## Au5SbS4 (space group P-1)
DFT-PBEsol results
unit cell volume (10 atoms): 211.4 Å³
volume per atom: 21.14 Å³

## GaZn2SbN4 (space group I-4)
DFT-r2SCAN results
unit cell volume (16 atoms): 199.0 Å³
volume per atom: 12.44 Å³

## Si5C3Ge2 (space group I-4m2)
r²SCAN-L results
unit cell volume (20 atoms): 279.5 Å³
volume per atom: 13.98 Å³

## Cs3I2Cl (space group P-3m1)
r²SCAN+rVV10 results
unit cell volume (6 atoms): 258.2 Å³
volume per atom: 43.04 Å³

## orthorhombic PbBr2
DFT-PBEsol results
unit cell volume: 357.3 Å³
number of atoms in the cell: 12

## Zr2HfC3 (space group P3m1)
SevenNet-l3i5 (machine-learned potential) results
unit cell volume: 98.82 Å³
number of atoms in the cell: 6
volume per atom: 16.47 Å³

## Pt4Zr2HfAs4 (space group I-42m)
DFT-r2SCAN results
unit cell volume: 456.2 Å³
number of formula units Z: 2

## GaAlCu2Se4 (space group I-4)
DFT (LDA) results
unit cell volume: 335.8 Å³
number of formula units Z: 2
volume per atom: 20.99 Å³

## NaKRbP (space group P6_3mc)
rSCAN results
unit cell volume: 257.6 Å³
number of atoms in the cell: 8

## CsScCdCl6 (space group P312)
DFT-r2SCAN results
unit cell volume: 303.1 Å³
number of formula units Z: 1

## AlZnMg14 (space group Amm2)
DFT-PBE results
unit cell volume (Z = 2): 697.4 Å³

## o-HfO2 (space group Pca2_1)
DFT-PBEsol results
unit cell volume: 130.6 Å³
number of atoms in the cell: 12